First-principles data

| Crystal | Symmetry | Case | measured | Functional | Remark | Result |
|---|---|---|---|---|---|---|
| monoclinic Bi2F7Rb | C2, no. 5 | - | - | r²SCAN | - | density 6.07 g/cm³; energy above competing phases 36 meV/atom; cohesive energy 3.83 eV/atom |
| (11-20) hexagonal CoMn surface | P-6m2, no. 187 | 3.7 Å thick layer | - | WC | doubtful | density of states within about 0.2 eV of the Fermi level 2.213 states/eV per atom |
| monoclinic AgInPb2S4 | C2/m, no. 12 | - | - | HSE06 | - | theoretical least direct gap 1.71 eV |
| hexagonal CaCu5 | P6/mmm, no. 191 | - | - | GGA-PBEsol | - | resistivity at 300 K 5.5 μΩ cm |
| rhombohedral N3Na | - | +3% axial strain in the [0001] direction | - | PET-OMAD-S (machine-learned potential) | - | energy relative to the unstrained cell 2.861 meV/atom; uniaxial stress, positive in tension 2.180 GPa |
| B1 CNb | - | under an applied pressure of 1.5 GPa | - | GGA-PBEsol | - | density of states within about 0.2 eV of the Fermi level 0.359 states/eV per atom; mean Fermi velocity 8.222 10⁵ m/s; Drude plasma energy (mean over directions) 7.612 eV; resistivity times mean free path, ρλ (mean over directions) 7.042 10⁻¹⁶ Ω m² |
| trigonal Br6CaCdMg | P312, no. 149 | - | - | r²SCAN+rVV10 | - | volume 29.2 Å³ per atom |
| wurtzite AlN | - | +1.5% axial strain in the [11-20] direction | unstrained AlN (2H, P63mc): band gap 6.2 eV (direct) | GW (G0W0 from PBE) | - | theoretical smallest direct gap 5.654 eV |